Calculated properties

formula & space group & method & width of the hyperbolic frequency range [eV] & average interband ε₂ between 800 and 2500 nm \\
\hline
HfAuZn2 & P4/mmm & DFT-r2SCAN & 0.00 & 26 \\
Ba2Au4InSi3 & P-4m2 & DFT-r2SCAN & 0.00 & 24 \\
SrAl & P63/mmc & r²SCAN+rVV10 & 0.00 & 21 \\
La2Pd3Si & Pmm2 & DFT-r2SCAN & 0.00 & 36 \\
Co3Ga & I4/mmm & DFT-r2SCAN & 0.00 & 33 \\
Sr2SnBi2 & P4/mbm & r²SCAN+rVV10 & 0.00 & 18 \\
ScMg2Ir2 & Cmmm & DFT-r2SCAN & 0.00 & 25 \\
LaAgAu2 & Pmmn & DFT-r2SCAN & 0.00 & 32 \\
YAu2Sn2 & P21/m & DFT-r2SCAN & 0.00 & 44 \\
Sc4Pd2CuGa & R-3m & DFT-r2SCAN & 0.00 & 26 \\
InGa14Al & Amm2 & DFT-r2SCAN & 0.00 & 70 \\
Sr4Mg3Pd2 & C2/m & DFT-r2SCAN & 0.00 & 34 \\
Ba2SrPt7B2 & R-3m & DFT-r2SCAN & 0.00 & 39 \\
Ca3RhCu & Pmmn & DFT-r2SCAN & 0.00 & 26 \\
CaLa2Ag2Al7 & R-3m & DFT-r2SCAN & 0.00 & 36 \\
Sr4Au2In5 & P2/m & DFT-r2SCAN & 0.00 & 38 \\
YPt2Sn2 & P4/nmm & DFT-r2SCAN & 0.00 & 22 \\
Y3MgRh2 & Ibam & DFT-r2SCAN & 0.00 & 33 \\
Ti4Nb4Mo3 & C2/m & DFT-r2SCAN & 0.00 & 60 \\
Sr3Zn3Ga8 & C2/m & DFT-r2SCAN & 0.00 & 48 \\
YSc2Au & Immm & DFT-r2SCAN & 0.00 & 34 \\
TaV6Mo5 & Cmmm & DFT-r2SCAN & 0.00 & 35 \\
Y3Pd4In7 & C2/m & DFT-r2SCAN & 0.00 & 49 \\
Ba4PAt3 & Cmmm & r²SCAN+rVV10 & 0.00 & 6.9 \\
NbV3Ru2 & Cmmm & DFT-r2SCAN & 0.00 & 68 \\
Ca5Mg2Ni2 & Cmce & DFT-r2SCAN & 0.00 & 37 \\
Ba2PaZrO6 & P4/mmm & DFT-r2SCAN & 0.52 & 0.63 \\
AuHf4N3 & P63/mmc & DFT-r2SCAN & 0.00 & 53 \\
V2Co3Rh3 & Pmmm & DFT-r2SCAN & 0.00 & 52 \\
YIrAl4 & Cmcm & DFT-r2SCAN & 0.00 & 38 \\
NbV2Rh & P42/mmc & DFT-r2SCAN & 0.00 & 72 \\
VNi6Zn & P4/mmm & DFT-r2SCAN & 0.00 & 69 \\